Calculated properties

Calculations on michenerite (BiPdTe) with HSE06 hybrid DFT yield a calculated E_gap with SO coupling of 0.00 eV. As measured, it has a band gap of 0 eV (cobaltite type, a metal, no gap).

Calculations on LaIrZn2Al (space group Imm2) with r2SCAN meta-GGA yield a calculated E_gap with SO coupling of 0.00 eV.

With r2SCAN meta-GGA, we obtain for Rb4NaHg3F12 (space group Im-3m) a calculated E_gap with SO coupling of 0.00 eV.

Calculations on Ti4IrSb2 (space group I4/mcm) with r2SCAN meta-GGA yield a calculated E_gap with SO coupling of 0.00 eV.

With r2SCAN meta-GGA, we obtain for PtCu2Au3 (space group C2/m) a calculated E_gap with SO coupling of 0.00 eV.

Calculations on Zr3RhPt2Zn3 (space group P-62m) with r2SCAN meta-GGA yield a calculated E_gap with SO coupling of 0.00 eV.

Calculations on LaRhBi2 (space group P4/nmm) with r2SCAN+rVV10 yield a calculated E_gap with SO coupling of 0.00 eV.

With r2SCAN meta-GGA, we obtain for Y4Ru3Au (space group P4/mmm) a calculated E_gap with SO coupling of 0.00 eV.

With r2SCAN meta-GGA, we obtain for SrMgZnSn2 (space group I-4m2) a calculated E_gap with SO coupling of 0.00 eV.

With HSE06 hybrid DFT, we obtain for SrGe5Br12 (space group C2/m) a calculated E_gap with SO coupling of 2.91 eV.

Calculations on Y2PdSb2 (space group P63mc) with HSE06 hybrid DFT yield a calculated E_gap with SO coupling of 0.00 eV.

With r2SCAN+rVV10, we obtain for Y6Ge2As3Te (space group C2/m) a calculated E_gap with SO coupling of 0.00 eV.

Calculations on Ba2MnPt3Sb4 (space group P-4m2) with r2SCAN+rVV10 yield a calculated E_gap with SO coupling of 0.00 eV.

With r2SCAN+rVV10, we obtain for Ca5YTe6 (space group C2/m) a calculated E_gap with SO coupling of 0.00 eV.

Calculations on PtZn2Ga (space group C2/m) with r2SCAN meta-GGA yield a calculated E_gap with SO coupling of 0.00 eV.

Calculations on a statistically disordered mixed crystal of La3Nb0.7Sb0.3O7 (space group Cmcm) with HSE06 hybrid DFT (remark: The cell didn't keep the structure that is given, since the atoms of one kind of site moved 0.17 Å together, so its values are those of a distorted form) yield a calculated E_gap with SO coupling of 4.58 eV and a calculated smallest direct band-gap energy Eg,dir of 4.66 eV.

With r2SCAN+U, we obtain for NiPa4O10 (space group P-1) a calculated E_gap with SO coupling of 0.00 eV.

Calculations on a statistically disordered mixed crystal of MoSe0.514S1.486 (space group R3m) with HSE06 hybrid DFT yield a calculated E_gap with SO coupling of 1.45 eV, a smallest direct gap among the calculated k-points of 2.07 eV and a calculated Eg bowing factor of -0.10 eV.

With HSE06 hybrid DFT, we obtain for HgIn2Te2 (space group P21/m) a calculated E_gap with SO coupling of 0.00 eV.

With HSE06 hybrid DFT, we obtain for Pd2SnTe (space group P-6m2) a calculated E_gap with SO coupling of 0.00 eV.

With r2SCAN meta-GGA, we obtain for Ti3Pt2Au (space group P4/mmm) a calculated E_gap with SO coupling of 0.00 eV.

With r2SCAN+rVV10, we obtain for Cs2MgU2Te6 (space group C2/m) a calculated E_gap with SO coupling of 0.00 eV.

Calculations on Y3SbAs2 (space group Immm) with HSE06 hybrid DFT yield a calculated E_gap with SO coupling of 0.00 eV.

With r2SCAN meta-GGA, we obtain for CaMg2Sn3 (space group Cmmm) a calculated E_gap with SO coupling of 0.00 eV.